Calculated properties

1. Heusler Rh2MnGe: r2SCAN magnetization M 1.25 μB per atom [measured: saturation moment per atom = 1.07 μB (L2_1)]
2. La2Co (space group R-3m): r2SCAN volume-normalised absorption cross-section of a small spherical particle in water over 400–700 nm 14 μm²/μm³, volume-normalised absorption cross-section of a small spherical particle in water over 700–1350 nm 5.6 μm²/μm³
3. Au2GaSb (space group R3m): r2SCAN nearest-neighbour Au–Ga distance 2.65 Å, nearest-neighbour Au–Sb distance 2.86 Å
4. Ba4Ti3O10 (space group Fmm2), N on O's site, site 8d at 0.24 0 0.27: HSE06 (+1/0) level relative to the valence band maximum 1.53 eV, (+1/0) level's depth below the conduction band minimum 2.32 eV, (0/-1) level relative to the valence band maximum 1.71 eV, (0/-1) level's depth below the conduction band minimum 2.13 eV
5. Mg14CdZnO16 (space group P4/mmm), at 300 K: r2SCAN lattice thermal conductivity κ_L in the a direction 16 W/m·K, lattice thermal conductivity along the b axis 16 W/m·K, κ_ph ∥ c 16 W/m·K
6. BeHfSi (space group P63/mmc), (11-20) surface, 3.7 Å film: LAK electron work function 4.37 eV
7. Fe7Si2O12 (space group C2/c): PBEsol (remark: doubtful: two programs disagree under PBEsol) spin polarization around the Fermi energy -58.08 %
8. Ca2Pt6Si (space group C2/m): HSE06 computed band gap 0.00 eV
9. SrZn2Sn2 (space group P21/m): r2SCAN percentage change in lattice constant a for a volume change of 1% 0.30, percent change in lattice parameter b per 1% change in volume 0.40, percent expansion of the c axis for 1% volume expansion 0.30
10. VGeBi (space group I4mm): HSE06 computed band gap 0.00 eV
11. SnSi3CGe3 (space group Pmm2), B_{C}, 1 in 4: r2SCAN ΔE_sub -1.06 eV
12. monoclinic Nb6C5 (space group C2/m): isotropic Eliashberg theory in r²SCAN superconducting critical temperature T_c (isotropic Migdal–Eliashberg, r2SCAN) 3.5 K [measured: Nb6C5 (phase not stated): superconducting temperature = 8.3 K (NbC0.83 with ordered carbon vacancies)]
13. Sr10Mg5WMo4O30 (space group P-1): HSE06 computed band gap 3.59 eV
14. Cs2SrP2O7 (space group C2/c): r²SCAN shifted to the HSE06 gap refractive index at 589 nm normal to the ab plane 1.62, refractive index at 589 nm for light polarized along a 1.64, refractive index for 589 nm light polarised parallel to the b-axis 1.65
15. V2NiPt9 (space group P4/mmm): r2SCAN d(log moment)/d(log volume) 1.71, bulk modulus B 250 GPa
16. BaZnCl4 (space group Pbcn): r²SCAN and r²SCAN+rVV10 static ε_r 7.8